| crystal | symmetry | theory | remark | result |
|---|---|---|---|---|
| zinc-blende GaN | F-43m | r2SCAN | - | unit cell volume 91.45 Å³; number of formula units Z 4 |
| LiCaAs | Pnma | r2SCAN+rVV10 | - | volume of the conventional unit cell 286.9 Å³; number of formula units Z 4 |
| IrNdP | #109 | PBEsol | - | conventional cell volume (Z = 4) 228.4 Å³ |
| TiReTe4 | P-3m1 | rev-vdW-DF2 | - | volume of the unit cell (Z = 2) 316.5 Å³; volume per atom 26.38 Å³ |
| Rh₃Ru₅ | #25 | r2SCAN | - | unit cell volume (8 atoms) 108.6 Å³ |
| cubic NO2 | Im-3 | rVV10 | - | cell volume V (Z = 12) 461.9 Å³ |
| GaIn₃O₆ | #206 | r2SCAN+rVV10 | - | cell volume 972.8 Å³; number of formula units Z 8 |
| C₁₃H₁₆Ru | #2 | SCAN+rVV10 | doubtful: the cell isn't fully relaxed | cell volume (60 atoms) 484.5 Å³; volume per atom 8.075 Å³ |
| AlTa | #123 | MACE-MPA-0 (machine-learned potential) | - | conventional cell volume 33.33 Å³; number of formula units Z 1 |
| Al₄AgCo₃ | #123 | HSE12s | - | conventional cell volume (8 atoms) 99.31 Å³; volume per atom 12.41 Å³ |
| spinel MgSc₂Se₄ | #227 | LDA | - | unit cell volume (Z = 8) 1328 Å³ |
| Al₂InB₂N₅ | #44 | HSE06 | - | volume of the unit cell (20 atoms) 182.4 Å³ |
| PdAgCu3 | C2/c | r2SCAN | - | unit cell volume (Z = 4) 266.6 Å³; volume per atom 13.33 Å³ |
| MnPd3Zn4 | P4/mmm | BEEF-vdW | - | cell volume 117.5 Å³; number of formula units Z 1; volume per atom 14.69 Å³ |
| cubic barium tin oxide | #221 | SCAN | - | unit cell volume 70.35 Å³; number of formula units Z 1 |
| K3CeU3S8 | R-3m | r2SCAN+rVV10 | - | volume of the unit cell (hexagonal axes) 1284 Å³; number of formula units Z 3; volume per atom 28.54 Å³ |
| Pb₂MnZr₆ | #189 | PET-OMat-S (machine-learned potential) | - | unit cell volume 199.7 Å³; number of atoms in the cell 9 |
| ScTiSi2 | Amm2 | r2SCAN | - | conventional cell volume 130.8 Å³; number of atoms in the cell 8; volume per atom 16.35 Å³ |
| Mg₄Te₃S | #8 | PET-OMat-S+D3(BJ) (machine-learned potential) | - | conventional cell volume (16 atoms) 478.1 Å³ |
| Ag16Cd7Ge8WTe8Se24 | P1 | r2SCAN+rVV10 | - | unit-cell volume (64 atoms) 1740 Å³ |
| Co₂Au₂TeO₆ | #12 | PBEsol | - | unit cell volume (22 atoms) 296.7 Å³ |
| Au₃BiI₆ | #148 | r2SCAN+rVV10 | - | unit cell volume (hexagonal axes, Z = 3) 1105 Å³ |
| Mg₃LaSb₃ | #194 | r2SCAN+rVV10 | - | volume of the unit cell 432.2 Å³; number of formula units Z 2 |
| AgLa₂ | #140 | r2SCAN | - | cell volume 368.3 Å³; number of atoms in the cell 12 |